DFT results

WMo2Se6 in P3m1 / r2SCAN + spin-orbit coupling / conduction spin splitting: 24 meV